Simulation summary

PET-OMat-S (machine-learned potential) predicts that cubic B1 Rh1 Ru1 Ti1 (F-43m, cubic) has a conventional cell volume of 196.4 Å³ and a number of atoms in the cell of 16.
r2SCAN gives tetragonal Al1 Rb1 Se2 (I-42d, tetragonal) a conventional cell volume of 483.0 Å³ and a number of atoms in the cell of 16.
r2SCAN gives orthorhombic B2 Fe1 Sc1 (Pnma, orthorhombic) a conventional cell volume (16 atoms) of 162.9 Å³ and a volume per atom of 10.18 Å³.
r2SCAN gives Y2NiAs (Amm2) a conventional cell volume (8 atoms) of 170.8 Å³ and a volume per atom of 21.35 Å³.